Simulation summary

Co3Ir intermetallic in Imm2, No. 44 by r²SCAN → absorption cross section per unit volume of a small sphere in water from 400 to 700 nm 8.9 μm²/μm³, absorption cross section per unit volume of a small sphere in water from 700 to 1350 nm 2.8 μm²/μm³
Y3Rh4In7 intermetallic in C2/m, No. 12 by r²SCAN → absorption cross section per unit volume of a small sphere in water from 400 to 700 nm 20 μm²/μm³, absorption cross section per unit volume of a small sphere in water from 700 to 1350 nm 5.1 μm²/μm³
titanium zinc silicide Ti4ZnSi7 in I-4m2, No. 119 by r²SCAN → absorption cross section per unit volume of a small sphere in water from 400 to 700 nm 10 μm²/μm³, absorption cross section per unit volume of a small sphere in water from 700 to 1350 nm 4.1 μm²/μm³
Sr2MgAg3Ge4 in P-4m2 by r²SCAN → absorption cross section per unit volume of a small sphere in water from 400 to 700 nm 25 μm²/μm³, absorption cross section per unit volume of a small sphere in water from 700 to 1350 nm 6.9 μm²/μm³
YSnTe in P4/nmm by r2SCAN+rVV10 → absorption cross section per unit volume of a small sphere in water from 400 to 700 nm 17 μm²/μm³, absorption cross section per unit volume of a small sphere in water from 700 to 1350 nm 6.5 μm²/μm³
molybdenum nickel phosphide MoNiP8 in P-31c, No. 163 by r²SCAN → absorption cross section per unit volume of a small sphere in water from 400 to 700 nm 9.5 μm²/μm³, absorption cross section per unit volume of a small sphere in water from 700 to 1350 nm 3.3 μm²/μm³
Ba2SrZn9 intermetallic in R-3m, No. 166 by r²SCAN → absorption cross section per unit volume of a small sphere in water from 400 to 700 nm 17 μm²/μm³, absorption cross section per unit volume of a small sphere in water from 700 to 1350 nm 5.9 μm²/μm³
RhPdSi2 in Pmc21 by r²SCAN → absorption cross section per unit volume of a small sphere in water from 400 to 700 nm 10 μm²/μm³, absorption cross section per unit volume of a small sphere in water from 700 to 1350 nm 5.8 μm²/μm³
calcium lanthanum yttrium telluride Ca2LaYTe4 in P2/m, No. 10 by r2SCAN+rVV10 → absorption cross section per unit volume of a small sphere in water from 400 to 700 nm 6.9 μm²/μm³, absorption cross section per unit volume of a small sphere in water from 700 to 1350 nm 23 μm²/μm³
Mg2Ir2Zn intermetallic in P4/mbm, No. 127 by r²SCAN → absorption cross section per unit volume of a small sphere in water from 400 to 700 nm 17 μm²/μm³, absorption cross section per unit volume of a small sphere in water from 700 to 1350 nm 4.3 μm²/μm³
Mg2Pd5Ag intermetallic in Pbam, No. 55 by r²SCAN → absorption cross section per unit volume of a small sphere in water from 400 to 700 nm 19 μm²/μm³, absorption cross section per unit volume of a small sphere in water from 700 to 1350 nm 6.8 μm²/μm³
nickel gallium germanide Ni2GaGe3 in C2221, No. 20 by r²SCAN → absorption cross section per unit volume of a small sphere in water from 400 to 700 nm 11 μm²/μm³, absorption cross section per unit volume of a small sphere in water from 700 to 1350 nm 4.3 μm²/μm³
HfVMn4 in R3m by r²SCAN → absorption cross section per unit volume of a small sphere in water from 400 to 700 nm 12 μm²/μm³, absorption cross section per unit volume of a small sphere in water from 700 to 1350 nm 4.4 μm²/μm³
palladium indium selenide Pd4InSe8 in F-43m, No. 216 by r²SCAN → absorption cross section per unit volume of a small sphere in water from 400 to 700 nm 17 μm²/μm³, absorption cross section per unit volume of a small sphere in water from 700 to 1350 nm 8.8 μm²/μm³
Sr3Mg2Cu4 intermetallic in C2/m, No. 12 by r²SCAN → absorption cross section per unit volume of a small sphere in water from 400 to 700 nm 37 μm²/μm³, absorption cross section per unit volume of a small sphere in water from 700 to 1350 nm 4.8 μm²/μm³
Ru4NdP12 skutterudite by r²SCAN → absorption cross section per unit volume of a small sphere in water from 400 to 700 nm 5.3 μm²/μm³, absorption cross section per unit volume of a small sphere in water from 700 to 1350 nm 1.6 μm²/μm³
HfIr2Au in P4/mmm by r²SCAN → absorption cross section per unit volume of a small sphere in water from 400 to 700 nm 7.3 μm²/μm³, absorption cross section per unit volume of a small sphere in water from 700 to 1350 nm 4.3 μm²/μm³
LaNiCuAl2 intermetallic in P4/nmm, No. 129 by r²SCAN → absorption cross section per unit volume of a small sphere in water from 400 to 700 nm 22 μm²/μm³, absorption cross section per unit volume of a small sphere in water from 700 to 1350 nm 5.5 μm²/μm³
AuIn2Te in Pmn21 by r2SCAN+rVV10 → absorption cross section per unit volume of a small sphere in water from 400 to 700 nm 14 μm²/μm³, absorption cross section per unit volume of a small sphere in water from 700 to 1350 nm 4.5 μm²/μm³
CaLaPt intermetallic in P4/mmm, No. 123 by r²SCAN → absorption cross section per unit volume of a small sphere in water from 400 to 700 nm 34 μm²/μm³, absorption cross section per unit volume of a small sphere in water from 700 to 1350 nm 5.3 μm²/μm³
MnPtCuGa in F-43m by r²SCAN → absorption cross section per unit volume of a small sphere in water from 400 to 700 nm 23 μm²/μm³, absorption cross section per unit volume of a small sphere in water from 700 to 1350 nm 6.5 μm²/μm³
RhIrGaAl intermetallic in F-43m, No. 216 by r²SCAN → absorption cross section per unit volume of a small sphere in water from 400 to 700 nm 15 μm²/μm³, absorption cross section per unit volume of a small sphere in water from 700 to 1350 nm 7.0 μm²/μm³
La6InBi intermetallic in P4/mmm, No. 123 by r²SCAN → absorption cross section per unit volume of a small sphere in water from 400 to 700 nm 20 μm²/μm³, absorption cross section per unit volume of a small sphere in water from 700 to 1350 nm 3.9 μm²/μm³
Mg4Au2In intermetallic in R-3m, No. 166 by r²SCAN → absorption cross section per unit volume of a small sphere in water from 400 to 700 nm 11 μm²/μm³, absorption cross section per unit volume of a small sphere in water from 700 to 1350 nm 3.3 μm²/μm³
ZrHf3C2Sb2 in P3m1, No. 156 by r²SCAN → absorption cross section per unit volume of a small sphere in water from 400 to 700 nm 17 μm²/μm³, absorption cross section per unit volume of a small sphere in water from 700 to 1350 nm 5.6 μm²/μm³
Y2ZrPt2 intermetallic in P4/mbm, No. 127 by r²SCAN → absorption cross section per unit volume of a small sphere in water from 400 to 700 nm 19 μm²/μm³, absorption cross section per unit volume of a small sphere in water from 700 to 1350 nm 5.5 μm²/μm³
Pt2Cu3Zn8 intermetallic in C2/m, No. 12 by r²SCAN → absorption cross section per unit volume of a small sphere in water from 400 to 700 nm 21 μm²/μm³, absorption cross section per unit volume of a small sphere in water from 700 to 1350 nm 3.2 μm²/μm³
zinc-blende BiIn by r2SCAN+rVV10 → absorption cross section per unit volume of a small sphere in water from 400 to 700 nm 11 μm²/μm³, absorption cross section per unit volume of a small sphere in water from 700 to 1350 nm 4.9 μm²/μm³
PdIn4 intermetallic in I4/mmm, No. 139 by r²SCAN → absorption cross section per unit volume of a small sphere in water from 400 to 700 nm 11 μm²/μm³, absorption cross section per unit volume of a small sphere in water from 700 to 1350 nm 3.0 μm²/μm³
ScCo2Ni4 intermetallic in I4/mmm, No. 139 by r²SCAN → absorption cross section per unit volume of a small sphere in water from 400 to 700 nm 12 μm²/μm³, absorption cross section per unit volume of a small sphere in water from 700 to 1350 nm 4.0 μm²/μm³
Ta2Ir2In intermetallic in P4/mbm, No. 127 by r²SCAN → absorption cross section per unit volume of a small sphere in water from 400 to 700 nm 9.6 μm²/μm³, absorption cross section per unit volume of a small sphere in water from 700 to 1350 nm 3.8 μm²/μm³
CaLa3Pd12 intermetallic in P4/mmm, No. 123 by r²SCAN → absorption cross section per unit volume of a small sphere in water from 400 to 700 nm 10 μm²/μm³, absorption cross section per unit volume of a small sphere in water from 700 to 1350 nm 5.9 μm²/μm³